[r2SCAN shifted to the HSE06 gap] bismuth vanadium oxide (BiV3O9) (C2221, No. 20): onset of direct absorption at 1 per μm = 4.09 eV, theoretical onset above band gap = 0.09 eV, onset of direct absorption at 10 per μm = 4.41 eV, direct absorption at 589 nm = 0.00 per μm, efficiency of an ideal solar cell 0.5 μm thick by direct absorption = 0.0 %
[r2SCAN+rVV10 shifted to the HSE06 gap] cesium sodium thallium iodide (CsNa2TlI4) (P2/m, No. 10): onset of direct absorption at 1 per μm = 4.10 eV, theoretical onset above band gap = 0.30 eV, onset of direct absorption at 10 per μm = 4.39 eV, direct absorption at 589 nm = 0.00 per μm, efficiency of an ideal solar cell 0.5 μm thick by direct absorption = 0.0 %
[r2SCAN shifted to the HSE06 gap] sodium bismuth scandium sulfide (Na2BiScS4) (P2/m, No. 10): onset of direct absorption at 1 per μm = 3.24 eV, theoretical onset above band gap = 0.54 eV, onset of direct absorption at 10 per μm = 3.48 eV, direct absorption at 589 nm = 0.00 per μm, efficiency of an ideal solar cell 0.5 μm thick by direct absorption = 2.3 %
[r2SCAN+rVV10 shifted to the HSE06 gap] Fr2Li2P2S6 (C2/m, No. 12): onset of direct absorption at 1 per μm = 3.94 eV, theoretical onset above band gap = 0.25 eV, onset of direct absorption at 10 per μm = 4.67 eV, direct absorption at 589 nm = 0.00 per μm, efficiency of an ideal solar cell 0.5 μm thick by direct absorption = 0.1 %